First-principles data

[mBEEF] YNbIr2Sb2 in Pmn21 (remark: doubtful: it includes the strain energy of another functional's geometry): formation enthalpy = -0.9 eV/atom
[PBEsol] SnLa4PTe2 in P2/m: formation enthalpy = -1.4 eV/atom
[r²SCAN+rVV10] bismuth iodate sulfate (Bi(IO3)(SO4)) in P2_1/c: formation enthalpy = -1.1 eV/atom
[SevenNet-l3i5 (machine-learned potential)] Zr2PdAl2 in P4/mbm: formation enthalpy = -0.6 eV/atom
[r2SCAN] Y-Ir-Ag compound Y8IrAg2 in C2/m: formation enthalpy = -0.3 eV/atom
[RPA@r²SCAN] ruthenium nickel silicide RuNiSi2 in Cm: formation enthalpy = -0.4 eV/atom
[r2SCAN] bismuth scandium molybdenum oxide Bi3ScMo2O12 in C2/c: formation enthalpy = -2.1 eV/atom
[r2SCAN] lead bismuth iridium oxide Pb2BiIr3O11 in Pn-3: formation enthalpy = -1.0 eV/atom